| formula | space group | case | theory | formation energy per atom [eV atom⁻¹] |
|---|---|---|---|---|
| orthorhombic K2OS2Ti | Cmc2_1 | non-spin-polarized | GGA-PBE | -1.79 |
| monoclinic CrFe3O6 | Cm | - | r²SCAN+U | -1.80 |